First-principles data

Q: What does r²SCAN give for delafossite copper scandium oxide (R3̄m)?
A: The K/μ is 3.03, the longitudinal wave velocity is 6.86 km/s, the transverse acoustic velocity is 3.28 km/s, the average speed of sound is 3.69 km/s, the θ_Debye is 471 K and the minimum lattice thermal conductivity κ_min is 1.4 W/(m K).

Q: What does r²SCAN give for Ag₂PdRuF₈ (P1̄)?
A: The K/μ is 3.65, the longitudinal wave velocity is 3.05 km/s, the transverse acoustic velocity is 1.37 km/s, the average speed of sound is 1.54 km/s, the θ_Debye is 188 K and the minimum lattice thermal conductivity κ_min is 0.54 W/(m K).

Q: What does r²SCAN give for Ce₂Co₃Ge₅ (Ibam) (remark: metallic, and in good metals electrons carry most of the heat)?
A: The K/μ is 1.58, the longitudinal wave velocity is 4.92 km/s, the transverse acoustic velocity is 2.88 km/s, the average speed of sound is 3.19 km/s, the θ_Debye is 372 K and the minimum lattice thermal conductivity κ_min is 0.91 W/(m K).

Task: estimate the r²SCAN result for Ag₂Au₅Al₂ (C2/m) (remark: metallic, and in good metals electrons carry most of the heat).
Answer: K/μ 3.96, longitudinal wave velocity 3.40 km/s, transverse acoustic velocity 1.48 km/s, average speed of sound 1.67 km/s, θ_Debye 192 K and minimum lattice thermal conductivity κ_min 0.53 W/(m K)

Task: estimate the r²SCAN result for HfNi9Sn2 (P4/mmm) (remark: metallic, and in good metals electrons carry most of the heat).
Answer: K/μ 2.12, longitudinal wave velocity 5.46 km/s, transverse acoustic velocity 2.94 km/s, average speed of sound 3.28 km/s, θ_Debye 420 K and minimum lattice thermal conductivity κ_min 1.2 W/(m K)

Q: What does r²SCAN give for Mn₂Rh₄GaGe (R3̄m) (remark: metallic, and in good metals electrons carry most of the heat)?
A: The K/μ is 2.11, the longitudinal wave velocity is 5.77 km/s, the transverse acoustic velocity is 3.11 km/s, the average speed of sound is 3.47 km/s, the θ_Debye is 432 K and the minimum lattice thermal conductivity κ_min is 1.2 W/(m K).

Task: estimate the r²SCAN result for La₂CuAu₄Ga₃ (P4̄m2) (remark: metallic, and in good metals electrons carry most of the heat).
Answer: K/μ 4.55, longitudinal wave velocity 3.50 km/s, transverse acoustic velocity 1.44 km/s, average speed of sound 1.63 km/s, θ_Debye 177 K and minimum lattice thermal conductivity κ_min 0.47 W/(m K)

Q: What does r2SCAN+rVV10 give for Cu₂CdGeTe₂Se₂ (C2)?
A: The K/μ is 2.58, the longitudinal wave velocity is 3.92 km/s, the transverse acoustic velocity is 1.98 km/s, the average speed of sound is 2.22 km/s, the θ_Debye is 225 K and the minimum lattice thermal conductivity κ_min is 0.51 W/(m K).

Task: estimate the r²SCAN result for ScNiAl3 (Pnma) (remark: metallic, and in good metals electrons carry most of the heat).
Answer: K/μ 1.73, longitudinal wave velocity 7.08 km/s, transverse acoustic velocity 4.04 km/s, average speed of sound 4.49 km/s, θ_Debye 529 K and minimum lattice thermal conductivity κ_min 1.3 W/(m K)

Task: estimate the r2SCAN+rVV10 result for SnTeSe₄ (C2/m).
Answer: K/μ 1.84, longitudinal wave velocity 3.06 km/s, transverse acoustic velocity 1.72 km/s, average speed of sound 1.91 km/s, θ_Debye 189 K and minimum lattice thermal conductivity κ_min 0.40 W/(m K)

Q: What does r²SCAN give for Ca2ZnSn3 (P63/mmc) (remark: metallic, and in good metals electrons carry most of the heat)?
A: The K/μ is 1.58, the longitudinal wave velocity is 3.99 km/s, the transverse acoustic velocity is 2.34 km/s, the average speed of sound is 2.59 km/s, the θ_Debye is 256 K and the minimum lattice thermal conductivity κ_min is 0.53 W/(m K).

Task: estimate the r²SCAN result for NbZn2 (P63/mmc) (remark: metallic, and in good metals electrons carry most of the heat).
Answer: K/μ 1.68, longitudinal wave velocity 5.75 km/s, transverse acoustic velocity 3.31 km/s, average speed of sound 3.68 km/s, θ_Debye 446 K and minimum lattice thermal conductivity κ_min 1.1 W/(m K)

Q: What does r²SCAN give for Mn₄AuZnN₂ (Amm2) (remark: metallic, and in good metals electrons carry most of the heat)?
A: The K/μ is 1.55, the longitudinal wave velocity is 5.00 km/s, the transverse acoustic velocity is 2.94 km/s, the average speed of sound is 3.26 km/s, the θ_Debye is 420 K and the minimum lattice thermal conductivity κ_min is 1.1 W/(m K).

Q: What does r²SCAN give for V₂Pt₃ (I4/mmm) (remark: metallic, and in good metals electrons carry most of the heat)?
A: The K/μ is 1.97, the longitudinal wave velocity is 4.90 km/s, the transverse acoustic velocity is 2.69 km/s, the average speed of sound is 3.00 km/s, the θ_Debye is 367 K and the minimum lattice thermal conductivity κ_min is 0.97 W/(m K).

Q: What does r²SCAN give for Y₂WCoSi₂C (Cm) (remark: metallic, and in good metals electrons carry most of the heat)?
A: The K/μ is 1.94, the longitudinal wave velocity is 5.61 km/s, the transverse acoustic velocity is 3.10 km/s, the average speed of sound is 3.46 km/s, the θ_Debye is 404 K and the minimum lattice thermal conductivity κ_min is 1.0 W/(m K).

Q: What does r2SCAN+rVV10 give for Y₄Bi₃P (Cmmm) (remark: metallic, and in good metals electrons carry most of the heat)?
A: The K/μ is 1.61, the longitudinal wave velocity is 4.09 km/s, the transverse acoustic velocity is 2.39 km/s, the average speed of sound is 2.65 km/s, the θ_Debye is 257 K and the minimum lattice thermal conductivity κ_min is 0.52 W/(m K).

Task: estimate the r²SCAN result for MnRuSn₄ (I422) (remark: metallic, and in good metals electrons carry most of the heat).
Answer: K/μ 1.61, longitudinal wave velocity 4.50 km/s, transverse acoustic velocity 2.62 km/s, average speed of sound 2.91 km/s, θ_Debye 319 K and minimum lattice thermal conductivity κ_min 0.73 W/(m K)

Task: estimate the r²SCAN result for Ni2InGa (P63/mmc) (remark: metallic, and in good metals electrons carry most of the heat).
Answer: K/μ 2.00, longitudinal wave velocity 5.13 km/s, transverse acoustic velocity 2.81 km/s, average speed of sound 3.13 km/s, θ_Debye 385 K and minimum lattice thermal conductivity κ_min 1.0 W/(m K)

Q: What does r²SCAN give for Mg₄Pd₃ (R3̄) (remark: metallic, and in good metals electrons carry most of the heat)?
A: The K/μ is 2.77, the longitudinal wave velocity is 4.71 km/s, the transverse acoustic velocity is 2.32 km/s, the average speed of sound is 2.61 km/s, the θ_Debye is 306 K and the minimum lattice thermal conductivity κ_min is 0.81 W/(m K).

Q: What does r2SCAN+U give for Zn2MnTa2O8 (C2/c)?
A: The K/μ is 2.79, the longitudinal wave velocity is 5.36 km/s, the transverse acoustic velocity is 2.64 km/s, the average speed of sound is 2.97 km/s, the θ_Debye is 391 K and the minimum lattice thermal conductivity κ_min is 1.2 W/(m K).

Task: estimate the r²SCAN result for strontium nitride bromide (R3̄m).
Answer: K/μ 1.63, longitudinal wave velocity 4.47 km/s, transverse acoustic velocity 2.60 km/s, average speed of sound 2.88 km/s, θ_Debye 295 K and minimum lattice thermal conductivity κ_min 0.64 W/(m K)

Task: estimate the r²SCAN result for SrAu3Ga3 (Pmmn) (remark: metallic, and in good metals electrons carry most of the heat).
Answer: K/μ 3.11, longitudinal wave velocity 3.32 km/s, transverse acoustic velocity 1.57 km/s, average speed of sound 1.77 km/s, θ_Debye 194 K and minimum lattice thermal conductivity κ_min 0.49 W/(m K)

Q: What does r²SCAN give for RuOF₃ (P2₁2₁2₁)?
A: The K/μ is 1.03, the longitudinal wave velocity is 4.29 km/s, the transverse acoustic velocity is 2.79 km/s, the average speed of sound is 3.06 km/s, the θ_Debye is 397 K and the minimum lattice thermal conductivity κ_min is 1.0 W/(m K).

Task: estimate the r2SCAN+rVV10 result for Ba₆N₃HBr₂ (P3̄m1).
Answer: K/μ 2.02, longitudinal wave velocity 3.60 km/s, transverse acoustic velocity 1.96 km/s, average speed of sound 2.19 km/s, θ_Debye 217 K and minimum lattice thermal conductivity κ_min 0.47 W/(m K)

Q: What does r²SCAN give for BaMg₂Ag₃ (Cmcm) (remark: metallic, and in good metals electrons carry most of the heat)?
A: The K/μ is 2.62, the longitudinal wave velocity is 3.25 km/s, the transverse acoustic velocity is 1.64 km/s, the average speed of sound is 1.83 km/s, the θ_Debye is 187 K and the minimum lattice thermal conductivity κ_min is 0.42 W/(m K).

Task: estimate the r2SCAN+rVV10 result for Pd₂SbTe₂ (P6₃/mmc) (remark: metallic, and in good metals electrons carry most of the heat).
Answer: K/μ 2.45, longitudinal wave velocity 3.55 km/s, transverse acoustic velocity 1.82 km/s, average speed of sound 2.04 km/s, θ_Debye 214 K and minimum lattice thermal conductivity κ_min 0.50 W/(m K)

Task: estimate the r2SCAN+U result for CaNiF4 (C2/c).
Answer: K/μ 2.13, longitudinal wave velocity 5.99 km/s, transverse acoustic velocity 3.22 km/s, average speed of sound 3.60 km/s, θ_Debye 462 K and minimum lattice thermal conductivity κ_min 1.3 W/(m K)

Q: What does r2SCAN+U give for MgTi₂₃O₄₀ (Cm)?
A: The K/μ is 2.60, the longitudinal wave velocity is 8.36 km/s, the transverse acoustic velocity is 4.22 km/s, the average speed of sound is 4.73 km/s, the θ_Debye is 618 K and the minimum lattice thermal conductivity κ_min is 1.8 W/(m K).

Q: What does r2SCAN+U give for Zn₂CoWO₆ (R3)?
A: The K/μ is 2.47, the longitudinal wave velocity is 5.89 km/s, the transverse acoustic velocity is 3.02 km/s, the average speed of sound is 3.38 km/s, the θ_Debye is 457 K and the minimum lattice thermal conductivity κ_min is 1.4 W/(m K).

Task: estimate the r2SCAN+rVV10 result for ytterbium oxybromide (P4/nmm).
Answer: K/μ 1.47, longitudinal wave velocity 3.26 km/s, transverse acoustic velocity 1.95 km/s, average speed of sound 2.16 km/s, θ_Debye 239 K and minimum lattice thermal conductivity κ_min 0.55 W/(m K)

Q: What does r2SCAN+rVV10 give for La₈Bi₃Te₄Se (R3̄m) (remark: metallic, and in good metals electrons carry most of the heat)?
A: The K/μ is 1.90, the longitudinal wave velocity is 3.76 km/s, the transverse acoustic velocity is 2.09 km/s, the average speed of sound is 2.32 km/s, the θ_Debye is 214 K and the minimum lattice thermal conductivity κ_min is 0.42 W/(m K).

Task: estimate the r²SCAN result for TiCuZnSn (Pmmm) (remark: metallic, and in good metals electrons carry most of the heat).
Answer: K/μ 1.78, longitudinal wave velocity 5.15 km/s, transverse acoustic velocity 2.92 km/s, average speed of sound 3.25 km/s, θ_Debye 385 K and minimum lattice thermal conductivity κ_min 0.97 W/(m K)